Computed values

| formula | symmetry | method | result |
|---|---|---|---|
| LiRuO3 | P6322 | r²SCAN | conventional cell volume (10 atoms) 89.90 Å³ |
| HgBaGeS4 | Ama2 | r2SCAN+rVV10 | conventional cell volume 741.4 Å³; number of formula units Z 4 |
| SnIr2U2 | P4/mbm | PET-OMat-S (machine-learned potential) | conventional cell volume (10 atoms) 209.0 Å³ |
| SnGe6Se3S2Te2 | Imm2 | PET-OMat-S (machine-learned potential) | conventional cell volume (Z = 2) 703.0 Å³ |
| calcite-type nickel carbonate | - | PET-OMat-S (machine-learned potential) | conventional cell volume (hexagonal axes) 280.1 Å³; number of formula units Z 6; volume per atom 9.337 Å³ |
| Zn5Ba | P6/mmm | r²SCAN | conventional cell volume (6 atoms) 118.0 Å³ |
| Ti3HfCN3 | Amm2 | PET-OMat-S (machine-learned potential) | conventional cell volume 165.9 Å³; number of formula units Z 2 |
| B20 GaPt | - | PET-OMAD-S (machine-learned potential) | conventional cell volume 117.7 Å³; number of atoms in the cell 8 |